Hf3TiS8 (R-3m); r²SCAN+rVV10 shifted to the HSE06 gap; n_o(589 nm): 3.66; index of refraction for c-polarized light (589 nm): 2.91
tungsten ruthenium boride (WRuB4) (No. 187); r2SCAN meta-GGA; DOS at the Fermi level (SOC included): 0.33 per eV per atom; binding energy per atom relative to free atoms (SOC included): 6.72 eV atom⁻¹
YRh4In3 (P4/mmm); r2SCAN meta-GGA; modulus of rigidity (G): 60.0 GPa; modulus of elasticity: 159 GPa; Poisson's ratio (μ): 0.33; volumetric mass density: 10.2 g/cm3; bulk modulus B: 154 GPa; universal elastic anisotropy (A_U): 0.67
Y3Pd2 intermetallic (No. 148), (10-11) slab, slab: large; RPBE; E_ad of O using RPBE: -3.32 eV; adsorption energy of CO calculated with the RPBE functional: -2.53 eV; O adsorption energy minus CO adsorption energy (RPBE): -0.79 eV